PBEsol predicts that monoclinic ordered Y2Zr0.5Ti0.5Zn3 (C2/m) has a lowest q = 0 optical phonon frequency ν_opt (minus sign if imaginary) of 54.26 cm⁻¹.
r²SCAN gives NaSb3F10 (P63) a centre wavenumber of the strongest Raman band of 451 cm⁻¹, a percentage share of the strongest Raman line in the spectrum's area of 16, a Raman scattering efficiency S of the strongest mode of 53 ×10⁻⁹ per cm per sr, a Raman efficiency (total) of 330 ×10⁻⁹ per cm per sr and an average electronic permittivity εel of 2.53.